ferrous orthosilicate (space group R$\bar{3}$, rhombohedral) / r²SCAN+U / electron mass (in the ab plane) 4.0 m_e
Dy$_{4}$RhIn intermetallic (space group F$\bar{4}$3m, cubic) / DFT-r2SCAN / electrons outside the atoms per formula unit 0.04
MoRuSi (space group P-6m2), on the lattice of MoRuGe / OFR2 / density of states within about 0.2 eV of the Fermi level 0.388 states/eV per atom / mean Fermi velocity 5.064 10⁵ m/s
SrPd$_{6}$Sn$_{4}$ intermetallic (space group P$\bar{6}$m2, hexagonal) / DFT-r2SCAN / absorption of a small sphere in water (400 to 700 nm) 21 μm²/μm³ / absorption of a small sphere in water (700 to 1350 nm) 5.9 μm²/μm³
ordered Sn$_{0.125}$Ge$_{0.625}$Si$_{0.25}$ (space group Cmm2, orthorhombic), (001) in-plane biaxial strain of +4.5% / DFT (LDA) / density of states within about 0.2 eV of the Fermi level 0.058 states/eV per atom / energy relative to the unstrained cell 32.96 meV/atom / mean in-plane stress, positive in tension 4.703 GPa
LaMnSi$_{2}$ (lanthanum manganese silicide) (space group Cmcm, orthorhombic) / DFT-r2SCAN / elastic constant (C44) 65.8 GPa / elastic constant (C55) 66.0 GPa / elastic constant (C66) 70.9 GPa
Ag$_{3}$Al$_{2}$F$_{9}$ (silver aluminum fluoride) (space group R$\bar{3}$c, rhombohedral) / DFT-HSE06 / calculated least direct gap 4.54 eV / calculated band gap with spin-orbit coupling 4.32 eV / calculated least direct gap with spin-orbit coupling 4.36 eV
Lu$_{2}$O$_{4}$ (space group C2/m, monoclinic), N dopant on an O site (N$_{\mathrm{O}}$), site multiplicity 4, Wyckoff letter i, coordinates 0.4, 0, 0.55 / r²SCAN with HSE06 band edges / unpaired electrons (charge +1) 2 / unpaired electrons (charge 0) 1 / unpaired electrons (charge -1) 0.00